First-principles data

Compound  Symmetry  Theory  net μ_spin (SOC) [μB per formula unit]
SnV3O8  Cm  r2SCAN+U  3.00
Sc6IrSb2  P-62m  r2SCAN  3.17
Ba8Ag3Au  R-3m  r2SCAN+rVV10  0.68
CeIr3  R-3m  r2SCAN  0.09
SrHf2F11  Ibam  r2SCAN  1.00
K3BaPu2O9  Cm  r2SCAN  0.90
La4SnAs2  I-42d  r2SCAN+rVV10  0.71
La6IrIn2  P-62m  r2SCAN  0.91